Ag1 Br4 Co1 Tl1 (space group I$\bar{4}$, no. 82) | r²SCAN+U+rVV10 | Curie Weiss temperature 0.82 K
As4 Co1 Fe1 (space group P2/m, no. 10) | r²SCAN | Curie Weiss temperature 237 K
Cl2 Ni2 O3 Te1 (space group P2$_{1}$/m, no. 11) | r²SCAN+U+rVV10 | Curie Weiss temperature -50 K
Br8 K3 Tl3 V1 (space group R$\bar{3}$m, no. 166) | r²SCAN+U+rVV10 | Curie Weiss temperature -1.3 K
Sr2ZrMoO6 (space group P21/c) | r²SCAN+U | Curie Weiss temperature -24 K
Mn2 Pt1 Se6 (space group C2/m, no. 12) | r²SCAN+rVV10 | Curie Weiss temperature 147 K
Ba3NiSb2O9 (space group P-3m1) | r²SCAN+U | Curie Weiss temperature -73 K
AgFeBrCl3 (space group P1) | r²SCAN+U+rVV10 | Curie Weiss temperature -31 K